According to LDA, tetragonal LiNbIrAl [P4/nmm] (remark: doubtful: it includes the strain energy of another functional's geometry) has an energy relative to the F$\bar{4}$3m ordering of 416.9 meV atom⁻¹.